- CuSn₂As₃ (Cc, #9): r2SCAN+rVV10 mean free path above which phonons carry half of the heat at 300 K (Boltzmann transport, r²SCAN) 177.9 nm, four-phonon scattering rate of heat-carrying phonons normalized to their total rate at 300 K (Boltzmann equation, r2SCAN functional) 11.5 %